| Compound | Space group | Theory | Direct absorption edge (α = 1 μm⁻¹) [eV] | Calculated E_onset − Eg [eV] | Direct absorption edge (α = 10 μm⁻¹) [eV] | Direct optical absorption coefficient α at λ = 589 nm [per μm] | Theoretical maximum power conversion efficiency of a 0.5 μm thick solar cell from direct absorption [%] |
|---|---|---|---|---|---|---|---|
| CsAlCl4 | Pnma, No. 62 | r2SCAN+rVV10 shifted to the HSE06 gap | 7.30 | 0.32 | 7.95 | 0.00 | 0.0 |
| BaZrV2O8 | P-3m1 | r2SCAN shifted to the HSE06 gap | 4.81 | 0.25 | 4.90 | 0.00 | 0.0 |
| RaZr(PO4)2 | C2/m, No. 12 | r2SCAN shifted to the HSE06 gap | 6.28 | 0.12 | 6.64 | 0.00 | 0.0 |
| Rb2CrSnF6 | C2/m, No. 12 | r2SCAN+U shifted to the HSE06 gap | 3.44 | 0.18 | 4.34 | 0.00 | 0.8 |
| KTl2BiBr6 | R3, No. 146 | r2SCAN shifted to the HSE06 gap + spin-orbit coupling | 3.05 | 0.00 | 3.22 | 0.00 | 4.0 |
| YAuOS | P2221, No. 17 | r2SCAN shifted to the HSE06 gap | 3.29 | 0.30 | 3.66 | 0.00 | 2.1 |
| Tl2TeBr6 | P4/mnc, No. 128 | r2SCAN+rVV10 shifted to the HSE06 gap | 2.84 | 0.21 | 2.94 | 0.00 | 6.0 |
| CsRh(SeO4)2 | P-3, No. 147 | r2SCAN shifted to the HSE06 gap | 4.01 | 0.17 | 4.23 | 0.00 | 0.1 |
| LiGd4AuO8 | Cmmm, No. 65 | r2SCAN shifted to the HSE06 gap | 4.54 | 0.91 | 5.22 | 0.00 | 0.1 |
| KInBr3 | P-3, No. 147 | r2SCAN+rVV10 shifted to the HSE06 gap | 3.39 | 0.06 | 3.77 | 0.00 | 1.7 |
| Sr4Nb3O10(PO4) | P1, No. 1 | r2SCAN shifted to the HSE06 gap | 4.23 | 0.67 | 5.29 | 0.00 | 0.0 |
| MnIn2SnCl6 | R-3, No. 148 | r2SCAN+U+rVV10 shifted to the HSE06 gap | 3.66 | 0.43 | 3.98 | 0.00 | 0.8 |
| RbLiN2H4S2O6 | P-1 | r2SCAN shifted to the HSE06 gap | 7.97 | 0.76 | 9.14 | 0.00 | 0.0 |
| LiInSnF6 | P-31c, No. 163 | r2SCAN shifted to the HSE06 gap | 4.76 | 0.34 | 5.02 | 0.00 | 0.0 |
| K9Eu3Si12O32F2 | P-1, No. 2 | r2SCAN shifted to the HSE06 gap | 4.07 | 0.00 | 9.78 | 0.00 | 0.0 |
| Mg2CdCl6 | C2/m, No. 12 | r2SCAN+rVV10 shifted to the HSE06 gap | 5.87 | 0.22 | 6.42 | 0.00 | 0.0 |